Computed values

| formula | space group | theory | result |
|---|---|---|---|
| Zr$_6$MoWN$_{12}$ | Cm, No. 8 | r²SCAN | volume of the conventional unit cell 499.2 Å³; number of formula units Z 2; volume per atom 12.48 Å³ |
| Sr6ThO8 | Cmmm | r²SCAN | volume of the conventional unit cell (Z = 2) 550.2 Å³ |
| RhPdPtSn | F$\bar{4}$3m, No. 216 | r²SCAN | volume of the conventional unit cell (Z = 4) 254.2 Å³ |
| Hg2GeSiP4 | I-4 | LDA | volume of the conventional unit cell (16 atoms) 337.4 Å³; volume per atom 21.09 Å³ |
| NbWO$_4$ | P$\bar{4}$2$_1$m, No. 113 | PBEsol | volume of the conventional unit cell 136.9 Å³; number of formula units Z 2; volume per atom 11.41 Å³ |
| La$_2$ThBe$_3$Si$_3$ | P6$_3$/mcm, No. 193 | r²SCAN | volume of the conventional unit cell 360.2 Å³; number of formula units Z 2 |
| monoclinic LiBaInP2 | #14 | HSEsol | volume of the conventional unit cell (20 atoms) 485.4 Å³; volume per atom 24.27 Å³ |
| tetragonal LaVO$_4$ | I4$_1$/amd, No. 141 | PBEsol+U | volume of the conventional unit cell (Z = 4) 361.6 Å³; volume per atom 15.07 Å³ |
| Rb$_3$YBr$_6$ | R$\bar{3}$, No. 148 | LDA | volume of the conventional unit cell (hexagonal axes, Z = 3) 1114 Å³ |
| SrH$_2$PbO$_2$Br$_2$ | Cm, No. 8 | MACE-MPA-0+D3(BJ) (machine-learned potential) | volume of the conventional unit cell 309.4 Å³; number of atoms in the cell 16; volume per atom 19.34 Å³ |
| Rb$_7$TlGe$_7$SiTe$_{12}$ | P1, No. 1 | r2SCAN+rVV10 | volume of the conventional unit cell 1010 Å³; number of formula units Z 1 |
| InAl$_3$O$_6$ | Cm, No. 8 | r²SCAN | volume of the conventional unit cell 210.9 Å³; number of formula units Z 2 |